First-principles data

Compound	Space group	Method	Result
hafnium iron silicide HfFe2Si2	Pbcm	r²SCAN	percent change of axes for 1 percent of volume (a) 0.30; percent change of axes for 1 percent of volume (b) 0.35; percent change of axes for 1 percent of volume (c) 0.35
gallium aluminum nitride GaAl3N4	Pmn2_1	r²SCAN	mean Bader basin volume (Ga) 9.1 Å³; mean Bader basin volume (Al) 3.8 Å³; mean Bader basin volume (N) 16.2 Å³
Ti2CrIr intermetallic	P4/mmm	r²SCAN	states at the Fermi level per eV per atom of its element (Ti 3d) 0.42; states at the Fermi level per eV per atom of its element (Cr 3d) 0.70; states at the Fermi level per eV per atom of its element (Ir 5d) 0.086
lead copper neptunium oxide Pb2CuNpO6	C2/m	r²SCAN	energy above hull 52 meV/atom; cohesive energy 4.95 eV/atom; density 9.45 g/cm³; formation energy with spin-orbit coupling -1.817 eV/atom
silver technetium bromide Ag6TcBr12	R-3	r²SCAN+rVV10	nearest neighbours (Tc–Br) 2.51 Å; nearest neighbours (Ag–Br) 2.64 Å
C12H32CuF2N4O4	P-1	HSE	sizes of the largest moments within atomic spheres (Cu) 0.65 μB
Cr2Pd3Pt3 intermetallic	Fmmm	PBEsol+DMFT	largest lasting moment of a d shell in the paramagnet 3.645 μB; largest instantaneous moment of a d shell 3.861 μB
Zr4TaAl3 intermetallic	I4/mcm	r²SCAN	largest atomic moment 0.36 μB; magnetisation 0.00 T; size of the spin polarisation at Fermi level 0.00 %; lead of parallel spins over the best other order -11 meV per magnetic atom